DFT results

At the r2SCAN level, the (10-2) facet of copper(I) hexafluoroarsenate (space group C2/m, #12) shows a surface energy per unit area of 0.1 J m⁻².
At the r2SCAN level, DyOsB4 (space group Pbam) shows a maximum ρλ over the transport axes of 35.2 ×10⁻¹⁶ Ω m².
At the HSE06 level, CuPd3O4 (copper palladium oxide) (space group Pmna, #53) (temperature: 300) (remark: without scattering by spins) shows a κ_L along the highest-κ_L direction (BTE, HSE06, 300 K) of 77.70 W m⁻¹ K⁻¹, an average isotopically pure lattice thermal conductivity at 300 K (BTE, HSE06) of 81.30 W m⁻¹ K⁻¹, a BTE-calculated a-axis lattice thermal conductivity κ_L at T = 300 K at the HSE06 level of 77.70 W m⁻¹ K⁻¹, a BTE-calculated LTC along the b axis at 300 K using HSE06 of 67.41 W m⁻¹ K⁻¹ and a phonon thermal conductivity along c at 300 K from Boltzmann transport calculations with the HSE06 hybrid functional of 77.50 W m⁻¹ K⁻¹.
At the PBEsol level, RbPdO6Br (space group P312, #149) (cell parameters taken from CsPdO6Br) shows a minimum optical phonon frequency ω_min at the Γ point (imaginary modes negative) of 48.46 cm⁻¹, a direction-averaged optical dielectric constant of 4.894 and a directionally averaged long-wavelength refractive index of 2.212.
According to r²SCAN+rVV10 with HSE06 band edges, the cubic LaAlO3(110)/cubic ZrO2(110) heterojunction, coincidence cell 2 has a valence-band edge of LaAlO3 above that of ZrO2 of 0.417 eV and a conduction-band edge of LaAlO3 above that of ZrO2 of 0.291 eV.
At the r²SCAN, Reuss's bound at 300 K level, Ba2YCu3O7 (space group Pmmm) shows a Reuss bulk modulus K_R at 300 K (r2SCAN) of 107.1 GPa. Experimentally, it has a bulk modulus of 72.5 GPa (200 K, bulk YBCO with microcracks).
At the r²SCAN+rVV10 level, BaGeP2 (space group I-42d, #122) shows a nearest-neighbour Ge–P distance of 2.33 Å and a nearest-neighbour Ba–P distance of 3.23 Å.
According to r2SCAN, Ti5NbMn4 intermetallic (space group P4/mmm, #123) has a ρ of 6.36 g/cc.
According to r2SCAN, CuGaAl4 intermetallic (space group C2/m, #12) has an unscreened free-carrier plasma energy ħω_p of 9.57 eV, a lowest bare plasma energy over all polarisations of 8.94 eV, a lowest plasmon frequency of 15.58 eV, a plasmonic FOM (−Re ε/Im ε) at 633 nm of 1.2, an absorptance averaged over the solar spectrum in the opaque limit of 14 % and a visible light transmittance of a 10 nm film of 9 %.
According to HSE06, CeNi2F8 (cerium nickel fluoride) (space group C2/m, #12) has a calculated E_g^dir of 2.02 eV.
According to r2SCAN, Zr2MnIr2CuAl2 (space group P-4m2, #115) (ordered, space group P-4m2, 67% unlike pairs) has a length of lattice vector a of 4.469 Å, a lattice constant c of 6.111 Å, a ρ of 10.06 g/cc and a mean distance to the closest neighbouring atom of 2.694 Å.
At the perturbation theory (r²SCAN) level, Bi2Se2S (space group Pnma, #62) shows an electronic contribution to the dielectric constant as entered in AMSET of 14.2.
At the r²SCAN+rVV10 level, BaMgHgBi2 intermetallic (space group P3m1, #156) shows a formation energy from the elements of -0.6 eV atom⁻¹.
According to HSE06, Hf2Mn3Ga intermetallic (space group R-3m, #166) (-0.5% (0001) biaxial strain) has a minimum optical phonon frequency ω_min at the Γ point (imaginary modes negative) of 123.6 cm⁻¹.
At the r2SCAN level, Li4Ag4Au intermetallic (space group I4/mmm, #139) shows an average atomic basin volume of lithium from Bader analysis of 3.6 Å3, an average atomic basin volume of silver from Bader analysis of 24.7 Å3 and an average atomic basin volume of gold from Bader analysis of 30.9 Å3.
At the PBEsol level, Au4InSb3 (gold indium antimonide) (space group Cm, #8) shows a mean nearest-neighbour (NN) distance of antimony for a coordination number of 6 of 2.884 Å and a mean nearest-neighbour (NN) distance of indium for a coordination number of 6 of 2.869 Å.
At the PBEsol level, RuCo2Si4 (ruthenium cobalt silicide) (space group R-3m, #166) shows a formation energy from the elements of -0.4 eV atom⁻¹.
According to PET-OMAD-S (machine-learned potential), Cd4Ge4As3P5 (space group Cm, #8) has a polycrystalline transverse sound velocity of 1.924 km s⁻¹ and a Debye characteristic temperature from elastic data of 224.2 K.
According to PBEsol, Li3Sc3Ag3Al2Ga (space group Imm2, #44) (+1% biaxial strain in (001), no Poisson relaxation) (remark: without LO-TO splitting) has a highest Γ-point phonon frequency of 391 cm⁻¹.
According to r2SCAN, CaAgP (space group P21/m) has a CBM effective mass of 0.13 m0.
At the LDA level, Sc6Co2Ru3 intermetallic (space group Immm, #71) shows an electronic density of states near the Fermi level (within about 0.4 eV) of 0.740 states/eV per atom.
At the r2SCAN level, K2Ni3Se4 (potassium nickel selenide) (space group Fddd, #70) shows a hole effective mass along the a axis of 0.99 m0 and a hole eff. mass (b direction) of 1.0 m0.
According to r2SCAN, CaAu6Ge2 (space group P6/mmm) has a total magnetic moment per atom of 0.0 μ_B/atom.
At the HSE06 level, Sc3TeSe (space group P2_1/m, #11) shows a calculated energy band gap of 0.0 eV.